Simulation summary

Ba3Cu3Sc4O12 (I4/mcm) was studied in r2SCAN+U, where its distance to the convex hull equals 0.0 meV per atom and its ρ_calc equals 5.44 g/cm^3.
rhombohedral FeCo3S8 (R-3) was studied in r2SCAN+SOC, where its net spin magnetization equals 0.21 T.
Within r2SCAN meta-GGA, monoclinic BiAgRbCs (P2_1/m) is found to have a ΘD (elastic) of 103.2 K.
Within r2SCAN meta-GGA, trigonal AlPtPdY (P-3m1) is found to have a density of states at the Fermi energy of 0.51 per eV per atom.
trigonal MnCoZnF6 (P-31c) was studied in HSE06 hybrid DFT, where its computed band gap equals 4.4 eV.
tetragonal ZnRuTiHf (I4/mmm) was studied in r2SCAN meta-GGA, where its E_form equals -0.5 eV per atom.
Within HSE06 hybrid DFT, rhombohedral Sn4Te3S (R-3m) is found to have a computed SOC-corrected band gap of 0.00 eV.
triclinic V2FeAgO7 (P-1) was studied in r2SCAN+U, where its elastic modulus c45 equals 6.2 GPa, its elastic modulus c46 equals -5.0 GPa and its elastic modulus c56 equals 10.7 GPa.